First-principles data

With r2SCAN, we obtain for Sc6GeS5 (C2/m) an e-ph-limited resistivity at room temperature, minimised over current direction of 23.87 μΩ-cm. With r2SCAN, we obtain for Al4CuSc (I4/mmm) an e-ph-limited resistivity at room temperature, minimised over current direction of 7.25 μΩ-cm, a resistivity anisotropy ρ_max/ρ_min of 1.68, a ρph(77 K) from Ziman's formula with r2SCAN of 0.92 μΩ-cm, a temperature coefficient of resistivity (TCR) due to electron-phonon scattering at room temperature, calculated with r2SCAN of 0.392 % per K, a Drude relaxation time at room temperature (r2SCAN) of 19.8 fs and a r2SCAN plasma frequency of 5.43 eV. With r2SCAN, we obtain for SrCa2Ag4 (Immm) an e-ph-limited resistivity at room temperature, minimised over current direction of 10.15 μΩ-cm. Calculations on Co2B (I4/mcm) with PBEsol yield an e-ph-limited resistivity at room temperature, minimised over current direction of 11.40 μΩ-cm, a mean spin polarization of the phonon-limited electrical conductivity of 78 %, an abs(mean current spin polarization), e–ph scattering only of 78 % and a maximum spin polarization of the phonon-limited current over all directions of 84 %.